Computed values

Dy₂O₃ (space group #206), iron in an interstitial position (Feᵢ) by r2SCAN with HSE06 band edges (remark: further charges may be stable) -> unpaired electrons (charge +2) 4, unpaired electrons (charge +1) 3, unpaired electrons (charge 0) 2, unpaired electrons (charge -1) 1